First-principles data

AmGa4La3O12 in Pm was studied in r²SCAN, where its electron density of states mass equals 5.4 m_e, its effective density of conduction states at 300 K equals 3.2e+20 per cm³, its distance to the next conduction band of its spin equals 2.90 eV, its distance to the conduction bottom of the other spin equals 2.12 eV, its hole mass equals 47 m_e and its hole density of states mass equals 10 m_e.
RuNa3KO5 in C2/m was studied in r²SCAN, where its electron density of states mass equals 19 m_e, its effective density of conduction states at 300 K equals 2.1e+21 per cm³, its distance to the next conduction band of its spin equals 0.00 eV, its hole mass equals 27 m_e, its hole density of states mass equals 13 m_e and its effective density of valence states at 300 K equals 1.1e+21 per cm³.
Within r²SCAN+rVV10, Cs2PbCd2Te4 in C2/m is found to have an electron density of states mass of 0.87 m_e, an effective density of conduction states at 300 K of 2e+19 per cm³, a distance to the next conduction band of 0.32 eV, a hole mass of 0.96 m_e, a hole density of states mass of 3.0 m_e and an effective density of valence states at 300 K of 1.3e+20 per cm³.
WSr3O5Cl2 in Cmcm was studied in r²SCAN, where its electron density of states mass equals 4.7 m_e, its effective density of conduction states at 300 K equals 2.6e+20 per cm³, its distance to the next conduction band equals 0.02 eV, its hole mass equals 2.1 m_e, its hole density of states mass equals 4.3 m_e and its effective density of valence states at 300 K equals 2.2e+20 per cm³.
Within r²SCAN, Cd2Si2As3P in C2 is found to have an electron density of states mass of 0.16 m_e, an effective density of conduction states at 300 K of 1.6e+18 per cm³, a distance to the next conduction band of 0.09 eV, a hole mass of 0.32 m_e, a hole density of states mass of 0.35 m_e and an effective density of valence states at 300 K of 5.2e+18 per cm³.
Within r²SCAN+rVV10, Sr5Sb3F in I4/mcm is found to have an electron density of states mass of 1.1 m_e, an effective density of conduction states at 300 K of 2.8e+19 per cm³, a distance to the next conduction band of 0.29 eV, a hole mass of 0.46 m_e, a hole density of states mass of 0.87 m_e and an effective density of valence states at 300 K of 2e+19 per cm³.
Co2Na2F7 in C2/m was studied in r²SCAN+U, where its electron density of states mass equals 8.3 m_e, its effective density of conduction states at 300 K equals 6e+20 per cm³, its distance to the next conduction band of its spin equals 0.03 eV, its distance to the conduction bottom of the other spin equals 3.21 eV, its hole density of states mass equals 18 m_e and its effective density of valence states at 300 K equals 2e+21 per cm³.
Ba4Sb2O in I4mm was studied in r²SCAN+rVV10, where its electron density of states mass equals 0.30 m_e, its effective density of conduction states at 300 K equals 4.1e+18 per cm³, its distance to the next conduction band equals 0.35 eV, its hole mass equals 0.36 m_e, its hole density of states mass equals 0.90 m_e and its effective density of valence states at 300 K equals 2.2e+19 per cm³.
NpNa2GeTe4 in P2/m was studied in r²SCAN+rVV10, where its electron density of states mass equals 11 m_e, its effective density of conduction states at 300 K equals 8.9e+20 per cm³, its distance to the next conduction band of its spin equals 0.00 eV, its hole mass equals 0.70 m_e, its hole density of states mass equals 1.7 m_e and its effective density of valence states at 300 K equals 5.4e+19 per cm³.
C12H8CuIN4 in P-1 was studied in r²SCAN+rVV10, where its electron density of states mass equals 6.7 m_e, its effective density of conduction states at 300 K equals 4.4e+20 per cm³, its distance to the next conduction band equals 0.01 eV, its hole mass equals 4.5 m_e, its hole density of states mass equals 7.9 m_e and its effective density of valence states at 300 K equals 5.6e+20 per cm³.
Within r²SCAN+rVV10, V2O5 (vanadium(V) oxide) in P21/c is found to have an electron density of states mass of 2.0 m_e, an effective density of conduction states at 300 K of 7.1e+19 per cm³, a distance to the next conduction band of 0.00 eV, a hole mass of 6.5 m_e, a hole density of states mass of 14 m_e and an effective density of valence states at 300 K of 1.4e+21 per cm³.
C16H8F6O2 in P21/c was studied in r²SCAN+rVV10, where its electron density of states mass equals 6.0 m_e, its effective density of conduction states at 300 K equals 3.7e+20 per cm³, its distance to the next conduction band equals 0.00 eV, its hole mass equals 3.0 m_e, its hole density of states mass equals 8.4 m_e and its effective density of valence states at 300 K equals 6.1e+20 per cm³.
RbGeON in Pca21 was studied in r²SCAN, where its electron density of states mass equals 0.35 m_e, its effective density of conduction states at 300 K equals 5.1e+18 per cm³, its distance to the next conduction band equals 1.96 eV, its hole mass equals 3.8 m_e, its hole density of states mass equals 5.5 m_e and its effective density of valence states at 300 K equals 3.2e+20 per cm³.
Within r²SCAN, Rb2KAgF5 in C2/m is found to have an electron density of states mass of 6.6 m_e, an effective density of conduction states at 300 K of 4.2e+20 per cm³, a distance to the next conduction band of its spin of 4.76 eV, a hole density of states mass of 27 m_e, an effective density of valence states at 300 K of 3.5e+21 per cm³ and a distance to the next valence band of its spin of 0.22 eV.
Pb2MnAlO8B2 in P21/c was studied in r²SCAN+U, where its electron density of states mass equals 1.5 m_e, its effective density of conduction states at 300 K equals 4.4e+19 per cm³, its distance to the next conduction band of its spin equals 0.50 eV, its distance to the conduction bottom of the other spin equals 0.91 eV, its hole mass equals 1.9 m_e and its hole density of states mass equals 1.9 m_e.
SrCaSe2 in P4/mmm was studied in r²SCAN+rVV10, where its electron density of states mass equals 0.99 m_e, its effective density of conduction states at 300 K equals 2.5e+19 per cm³, its distance to the next conduction band equals 0.00 eV, its hole mass equals 0.78 m_e, its hole density of states mass equals 1.6 m_e and its effective density of valence states at 300 K equals 4.9e+19 per cm³.
Within r²SCAN, Li2CdW2O8 in P-1 is found to have an electron density of states mass of 5.0 m_e, an effective density of conduction states at 300 K of 2.8e+20 per cm³, a distance to the next conduction band of 0.25 eV, a hole mass of 1.0 m_e, a hole density of states mass of 1.6 m_e and an effective density of valence states at 300 K of 5.1e+19 per cm³.
Nb2SrNaO6F in I-4m2 was studied in r²SCAN, where its electron density of states mass equals 1.6 m_e, its effective density of conduction states at 300 K equals 4.9e+19 per cm³, its distance to the next conduction band equals 0.02 eV, its hole mass equals 1.5 m_e, its hole density of states mass equals 2.7 m_e and its effective density of valence states at 300 K equals 1.1e+20 per cm³.
Within r²SCAN, Si2BAs in I-42d is found to have an electron density of states mass of 0.66 m_e, an effective density of conduction states at 300 K of 1.3e+19 per cm³, a distance to the next conduction band of 0.06 eV, a hole mass of 0.32 m_e, a hole density of states mass of 0.86 m_e and an effective density of valence states at 300 K of 2e+19 per cm³.
V2IrBaO8 in P-3 was studied in r²SCAN, where its electron density of states mass equals 16 m_e, its effective density of conduction states at 300 K equals 1.6e+21 per cm³, its distance to the next conduction band of its spin equals 1.65 eV, its hole mass equals 5.0 m_e, its hole density of states mass equals 10 m_e and its effective density of valence states at 300 K equals 8.5e+20 per cm³.
CdMoTeO6 (cadmium telluromolybdate) in P-421m was studied in r²SCAN+rVV10, where its electron density of states mass equals 5.5 m_e, its effective density of conduction states at 300 K equals 3.3e+20 per cm³, its distance to the next conduction band equals 0.00 eV, its hole mass equals 3.8 m_e, its hole density of states mass equals 13 m_e and its effective density of valence states at 300 K equals 1.2e+21 per cm³.
Sn2Ca3Sr in Pmc21 was studied in r²SCAN, where its electron density of states mass equals 0.38 m_e, its effective density of conduction states at 300 K equals 5.9e+18 per cm³, its distance to the next conduction band equals 0.08 eV, its hole mass equals 0.49 m_e, its hole density of states mass equals 0.84 m_e and its effective density of valence states at 300 K equals 1.9e+19 per cm³.
Rb2CoTiS4 in Fddd was studied in r²SCAN+rVV10, where its electron density of states mass equals 6.5 m_e, its effective density of conduction states at 300 K equals 4.2e+20 per cm³, its distance to the next conduction band of its spin equals 0.00 eV, its hole mass equals 4.4 m_e, its hole density of states mass equals 5.9 m_e and its effective density of valence states at 300 K equals 3.6e+20 per cm³.
Within r²SCAN+rVV10, ZnBr2 (zinc bromide) in I41/acd is found to have an electron density of states mass of 0.33 m_e, an effective density of conduction states at 300 K of 4.9e+18 per cm³, a distance to the next conduction band of 0.91 eV, a hole mass of 3.0 m_e, a hole density of states mass of 5.3 m_e and an effective density of valence states at 300 K of 3e+20 per cm³.